DFT results

## Mg4Sb2Te (space group I-42d, No. 122), (110) slab
r²SCAN+rVV10 results
specific surface energy: 0.6 J/m²

## C6H4AgNO2 (space group P21/c)
r²SCAN+rVV10 results
ΔEf: -0.2 eV atom⁻¹

## NaMgSb (space group P4/nmm)
HSE06 + SOC results
900 K thermoelectric power (TEP) without doping: -190 μV K⁻¹

## Cs3CdIn3Br8 (space group R-3m, No. 166)
r²SCAN+rVV10 results
Cs 5p electron count per atom (filled states): 6.0
DOS-weighted average of E − E_VBM over occupied Cs 5p states: -7.82 eV
Cd 4d electron count per atom (filled states): 10
DOS-weighted average of E − E_VBM over occupied Cd 4d states: -7.94 eV
In 5s electron count per atom (filled states): 1.9
DOS-weighted average of E − E_VBM over occupied In 5s states: -2.37 eV

## Cr9Co2Ir (space group Immm, No. 71)
MACE-MPA-0 (machine-learned potential) results
isotropic shear modulus μ (Hill approximation): 95.63 GPa
Young's modulus (Voigt–Reuss–Hill average): 241.2 GPa
highest Γ-point phonon frequency of the simulation cell: 240.3 cm^-1
mixing energy relative to Cr3Ir and Cr3Co in the Immm structure: -1.223 meV per atom
ν_VRH: 0.261
speed of sound (longitudinal, polycrystalline): 5.694 km/s

## Ti3SiO (space group Cmcm, No. 63), (010) slab, terminated by half a layer of O over Ti
DFT-r2SCAN results
outward displacement of the outermost O atoms relative to the slab centre: -0.19 Å

## In2O3 (space group R-3), +1.5% shear strain between [11-20] and [1-100]
DFT-r2SCAN results
εs: 11

## Ba5Sb4 (space group Cmce)
DFT-HSE06 results
computed lowest direct bandgap: 1.15 eV